Calculated properties

Ba2 I2 Mg1 Se2 (space group I4/mmm) by LAK => unit cell volume 499.9 Å³, number of formula units Z 2
Pb1 S1 Se1 Zn1 (space group P63mc) by rVV10 => cell volume V (Z = 2) 211.5 Å³
Cu4 Pt5 (space group I4/mmm) by SG4 => cell volume V (Z = 2) 243.7 Å³
bcc metallic lithium by PBEsol (remark: doubtful: the k-mesh, or the interpolation on it, may be too coarse) => conventional cell volume (2 atoms) 40.59 Å³, volume per atom 20.29 Å³